Compound  Space group  Theory  ΔH_f [eV/atom]
Ti3Ta2HfN6  P-6m2  r2SCAN+SOC  -1.63